Computed values

Ni3Ge [P63/mmc]; r2SCAN+SOC; volume of the conventional unit cell (Z = 2): 88.24 Å³
rhombohedral C3Si [R3m]; Tersoff (force field); volume of the conventional unit cell (hexagonal axes): 106.6 Å³; number of atoms in the cell: 12
tetragonal Hf3Fe2Cu [P4/mmm]; PBEsol; cell volume V (6 atoms): 92.91 Å³
orthorhombic osmium disilicide [Cmce]; r²SCAN; unit cell volume: 677.8 Å³; number of formula units Z: 16
YAG (yttrium aluminium garnet); BLYP; unit-cell volume: 1816 Å³; number of atoms in the cell: 160
trigonal Hg3Se2Te [P3m1]; PET-MAD-S 1.6 (machine-learned potential); unit cell volume (Z = 2): 380.1 Å³
Ga6Te4SeS [Cm]; PET-MAD-S 1.6+D3(BJ) (machine-learned potential); unit cell volume (Z = 2): 686.8 Å³
orthorhombic CsHgInF6 [Pmmm]; r2SCAN+rVV10; unit cell volume (Z = 1): 187.1 Å³; volume per atom: 20.79 Å³
Cs4LiMn3Br12 [Im-3m]; r2SCAN+U+rVV10; unit-cell volume (Z = 2): 1221 Å³
delta-tungsten mononitride; PET-OMAD-S (machine-learned potential); cell volume: 20.21 Å³; number of formula units Z: 1
AgC2N3 [P3121]; r2SCAN+rVV10; unit-cell volume (18 atoms): 240.3 Å³
LuInCu2Te4 [P2/m]; r²SCAN; cell volume V (8 atoms): 221.0 Å³